Simulation summary

r2SCAN run on Ta6Ni16Be7 [Fm-3m] finished: formation enthalpy = -0.39 eV per atom
PBEsol run on ZnCd3O4 [Pm-3m] finished: formation enthalpy = -1.08 eV per atom
r2SCAN run on Ca3Ir4Ge4 [I-43m] finished: formation enthalpy = -0.75 eV per atom
r2SCAN+rVV10 run on ScBr2 [P-3m1] finished: formation enthalpy = -1.74 eV per atom
PBEsol run on PbMnO(BO3) [Pnma] finished: formation enthalpy = -1.83 eV per atom
r2SCAN run on LiP5 [Amm2] finished: formation enthalpy = -0.17 eV per atom
r2SCAN run on lead tungstate [I41/amd] finished: formation enthalpy = -2.03 eV per atom [measured: PbWO4 (tetragonal, I41/a): formation enthalpy = -1121.3 kJ/mol, or -1.9369 eV/atom (298 K)]
PET-OMAD-S (machine-learned potential) run on TiTaW2 [P4/mmm] finished: formation enthalpy = 0.00 eV per atom
PBE run on Ti4SiSb2 [I4/mcm] finished: formation enthalpy = -0.63 eV per atom
r2SCAN+rVV10 run on Cr2Te2I [Pnma] finished: formation enthalpy = -0.47 eV per atom
SCAN run on Al2InN3 [P-3m1] (remark: doubtful: it includes the strain energy of another functional's geometry) finished: formation enthalpy = -0.79 eV per atom
PBE run on DyPtAuIn [P42/mmc] finished: formation enthalpy = -0.80 eV per atom
PBE run on SrZnSi2O6 [I4/m] finished: formation enthalpy = -2.56 eV per atom
PBE run on La5Sn3 [P63/mcm] finished: formation enthalpy = -0.69 eV per atom
PET-OMat-S (machine-learned potential) run on NiAgIr2 [P4/mmm] finished: formation enthalpy = 0.41 eV per atom
r2SCAN+U run on MgFeF4 [Cmmm] finished: formation enthalpy = -3.18 eV per atom
r2SCAN run on GdScPd [P-62m] finished: formation enthalpy = -0.59 eV per atom
PBEsol run on TaVC2 [P-6m2] finished: formation enthalpy = -0.37 eV per atom
r2SCAN run on Nb5Sb4 [I4/m] finished: formation enthalpy = -0.37 eV per atom
PET-OMAD-S (machine-learned potential) run on Ag2InGaTe4 [I-4] finished: formation enthalpy = -0.21 eV per atom
LDA run on Hf2TiS6 [C2/m] (remark: doubtful: it includes the strain energy of another functional's geometry) finished: formation enthalpy = -1.61 eV per atom
PBE run on ZrGeTe [P-3m1] finished: formation enthalpy = -0.52 eV per atom
r2SCAN run on CsFeP [P4/nmm] finished: formation enthalpy = -0.43 eV per atom
r2SCAN+rVV10 run on Si2SBr2 [Cmcm] finished: formation enthalpy = -0.61 eV per atom